Ga1 La1 Zn11 (C2/m, no. 12)
functional: r²SCAN
σ_abs/V for a small spherical nanoparticle in water at λ = 400–700 nm: 8.2 μm²/μm³
σ_abs/V for a small spherical nanoparticle in water at λ = 700–1350 nm: 2.6 μm²/μm³